First-principles data

r2SCAN meta-GGA predicts that cubic WCu [Fd-3m] has a unit-cell volume (Z = 8) of 228.2 Å³.

BEEF-vdW predicts that orthorhombic Ca3In2Ge [Cmmm] has a unit-cell volume (12 atoms) of 334.1 Å³.

HSE06 hybrid DFT gives rhombohedral LaPdCuGa [R3m] a conventional cell volume (hexagonal axes) of 246.4 Å³ and a number of formula units Z of 3.

HSE06+D3 predicts that trigonal Cs3NaW2S8 [P-3m1] has a unit cell volume of 422.4 Å³ and a number of formula units Z of 1.

r2SCAN meta-GGA gives tetragonal YRh4P3 [P4/mmm] a volume of the unit cell (Z = 1) of 119.0 Å³ and a volume per atom of 14.87 Å³.

CHGNet 0.3.0 (machine-learned potential) gives tetragonal KGaGeO4 [I-4] a cell volume V (42 atoms) of 720.0 Å³ and a volume per atom of 17.14 Å³.

HSE06 hybrid DFT predicts that cubic PdSn2 [Fm-3m] has a unit cell volume (12 atoms) of 272.1 Å³.

r2SCAN+U predicts that monoclinic BiNiReO6 [P21] has a volume of the conventional unit cell of 267.7 Å³ and a number of atoms in the cell of 18.